Simulation summary

defect chalcopyrite cadmium gallium telluride / r2SCAN + spin-orbit coupling / undoped Seebeck coefficient (a, 900 K): -263 μV/K / undoped Seebeck coefficient (c, 900 K): -140 μV/K